(0001)-oriented Hf5CN4 surface (space group R-3m), terminated by half a layer of Hf, with N, Hf, N and Hf beneath by r2SCAN meta-GGA → mean in-plane tensile surface stress 1.3 N/m
BaSrNi4Si2 (space group P-6m2) by r2SCAN meta-GGA → K_0 84 GPa
LiBa2SbO (space group P4/mmm) by MACE-MPA-0 (machine-learned potential) → atomic volume 28 Å3/atom
TiTeSe (space group C2/m) by r2SCAN+D4 → K_0 29 GPa
ZnGeAsP (space group I212121) by r2SCAN's bands fitted to HSE06's (with spin-orbit coupling) → energy gap E_g of the band structure used, at the HSE06+SOC level 1.62 eV
Mg2Zn4S4TeSe (space group Cm) by DFT (PBEsol) → formation enthalpy -0.9 eV atom⁻¹
SrCaRhGa (space group R3m) by r2SCAN+rVV10 → Rh 4d electron count per atom (filled states) 8.7, rhodium 4d band centre (filled states only, Fermi level at zero) -2.35 eV, Ga 4s electron count per atom (filled states) 1.5, gallium 4s band centre (filled states only, Fermi level at zero) -6.67 eV, Ga 4p electron count per atom (filled states) 2.5, gallium 4p band centre (filled states only, Fermi level at zero) -2.60 eV
GaAlTeS (space group P3m1), Sb substituting for Te, 1 in 9 by rVV10 → substitution energy E_sub 1.1 eV
CaVSb2O8 (space group Cmmm) by r2SCAN+U → effective mass of electrons along the crystallographic a axis 0.48 m_e, electron effective mass along the b axis 0.69 m_e, electron effective mass m_e* along the c direction 0.76 m_e
Y4Ga2O9 (space group Pbcn) by HSE06 hybrid DFT → calculated minimum direct band gap 5.21 eV, calculated band gap including spin-orbit coupling 5.20 eV
NbPd2 (space group Immm), dilute Cu solute by r2SCAN meta-GGA (remark: it replaces Pd; with a chemical potential of -0.63 eV for the replaced atom) → ΔH_sol (elemental solute reference) 0.01 eV
C7H6HgI2N2 (space group P21/c) by r2SCAN+rVV10 → Hg 5d electron count per atom (filled states) 9.9, barycentre of the filled part of the Hg 5d band referenced to the valence band edge E_v -6.12 eV, C 2p electron count per atom (filled states) 2.8, barycentre of the filled part of the C 2p band referenced to the valence band edge E_v -4.81 eV, N 2p electron count per atom (filled states) 3.7, barycentre of the filled part of the N 2p band referenced to the valence band edge E_v -5.62 eV
Na2Sc2Bi2O (space group I4/mmm) by r2SCAN meta-GGA → solar-weighted absorptance of an optically thick sample 66 %, T_vis of a 10 nm film 50 %, spectral width of the indefinite-permittivity range 0.00 eV, interband ε_2 averaged over 800–2500 nm 8.5
D022 VAl3 by r2SCAN meta-GGA → mean CLTE (100 K) 3.4 ppm/°C, mean CLTE (200 K) 7.7 ppm/°C, mean CLTE (300 K) 9.3 ppm/°C, mean CLTE (400 K) 10.0 ppm/°C, mean CLTE (500 K) 10.3 ppm/°C, mean CLTE (700 K) 10.7 ppm/°C
Zn2InO2(PO4) (space group C2/c), p-type transport by r2SCAN+SOC → S at carrier concentration 1e+18 cm⁻³ and T = 900 K 820 μV K⁻¹, S at carrier concentration 1e+19 cm⁻³ and T = 900 K 622 μV K⁻¹, S at carrier concentration 1e+20 cm⁻³ and T = 900 K 423 μV K⁻¹, S at carrier concentration 1e+21 cm⁻³ and T = 900 K 226 μV K⁻¹
Rb3CaHg2Br9 (space group P-3m1) by r2SCAN+rVV10 → Bader volume averaged over Rb sites 32.8 Å³, Bader volume averaged over Ca sites 13.1 Å³, Bader volume averaged over Hg sites 20.1 Å³, Bader volume averaged over Br sites 40.3 Å³
YPdIn2 (space group Cmcm) by r2SCAN meta-GGA → ħω_p (intraband, unscreened) 3.85 eV, lowest principal unscreened plasma frequency 3.28 eV, ħω of the lowest plasmon 12.27 eV, LSPR quality factor −ε′/ε″ (λ = 633 nm) 0.17, solar-weighted absorptance of an optically thick sample 43 %, T_vis of a 10 nm film 26 %
Li4Ta3NbO12 (space group R3), O 1s by HSE06 hybrid DFT → VBM-referenced binding energy (BE) 526.23 eV
W2CrMn5B2 (space group P4/mbm) by r2SCAN meta-GGA → absolute value of the spin moment μ_S at the Cr site (SOC included) 1.72 μ_B
Sr3Pt4Sb4 (space group Immm) by r2SCAN+rVV10 → Bader volume averaged over Sr sites 19.6 Å³, Bader volume averaged over Pt sites 28.6 Å³, Bader volume averaged over Sb sites 26.6 Å³
Mo3Si contact to InP(110) by r2SCAN with HSE06 band edges (remark: this method failed a lab check: a barrier's change between two contacts on one III–V crystal; this method failed a lab check: a barrier's change between two nitrides or other such compounds on Si or Ge) → Schottky barrier height for electrons 0.22 eV, Schottky barrier height for holes 1.11 eV
CaTiO3 (space group R3c) by GW (G0W0@HSE06) → calculated bandgap 4.8 eV [measured: CaTiO3 (Pnma): band gap = 3.62 eV]
Zr4SnN2S (space group P-6m2) by r2SCAN meta-GGA → intraband plasma frequency 4.98 eV, Fermi-surface rms average of v_F 5.46 ×10⁵ m/s, product of electrical resistivity ρ and carrier mean free path λ 12.2 ×10⁻¹⁶ Ω m², minimum plasma frequency 2.99 eV, maximum Drude plasma frequency 5.73 eV, electrical resistivity times electron mean free path (ρ·λ) for transport along the best axis 9.38 ×10⁻¹⁶ Ω m²
amorphous 70SnO2-19WO3-11ZnO (mol%) by r2SCAN with HSE06's shift (remark: a learned potential made the glass) → calculated Tauc bandgap E_g 3.261 eV, n (λ = 633 nm) 2.085